1. Mn3Sn2Ge in P6/mmm, #191: DFT-r2SCAN total magnetic moment 7.52 μB/formula unit